First-principles data

According to r2SCAN, LaPtGe (#194) has a density of 9.771 g/cm³, a nearest-neighbor distance averaged over all atoms of 2.762 Å, an a-axis length of 4.332 Å, a lattice constant c of 8.502 Å and an average distance from the Pt site to its 3 nearest neighbors of 2.501 Å.
At the r2SCAN level, InGaAlAs₃ (#156) shows a formation energy of -0.47 eV/atom.